First-principles data

DFT-r2SCAN gives the 119Sn Mössbauer spectrum of hexagonal Ir1 Mg3 Ru2 Sn3 in P6̄2m, no. 189 an isomer shift against CaSnO3 or SnO2 (Sn) of 1.62 mm/s, a quadrupole splitting (Sn) of -0.91 mm/s, a field gradient Vzz (Sn) of 11.0 ×10²¹ V/m² and a field gradient's asymmetry (Sn) of 0.13.